DFT results

We ran revTPSS on cubic perovskite thallium manganese chloride in Pm$\bar{3}$m (remark: in its own antiferromagnetic order) and found that its total spin moment per formula unit is 0.00 μB.
We ran DFT (PBEsol) on SrSmO(BO$_3$) in R32 (remark: 4f moments left out) and found that its magnetic moment is 0.00 μB/formula unit.